First-principles data

| crystal | symmetry | method | result |
|---|---|---|---|
| In2PtLa | Cmcm, no. 63 | DFT-r2SCAN | cell volume V (16 atoms) 380.5 Å³ |
| Sc2Ge2O7 | Fd-3m, no. 227 | DFT-r2SCAN | cell volume V (Z = 8) 887.0 Å³ |
| changchengite (BiIrS) | - | vdW-DF3-opt1 | cell volume V (12 atoms) 235.4 Å³ |
| Mn6La2ErSi6 | I4/mmm, no. 139 | DFT-PBE | cell volume V (30 atoms) 497.4 Å³ |
| Au2B | Pnnm, no. 58 | r2SCAN-L | cell volume V (6 atoms) 95.22 Å³ |
| ScIrGa2 | P21/m | DFT-r2SCAN | cell volume V (Z = 2) 133.7 Å³ |
| Hg2GeSe4 | I-4, no. 82 | r2SCAN+rVV10 | cell volume V 369.6 Å³; number of formula units Z 2; volume per atom 26.40 Å³ |
| PbPt3Sb2 | Cmcm, no. 63 | SOGGA11 | cell volume V (24 atoms) 507.3 Å³ |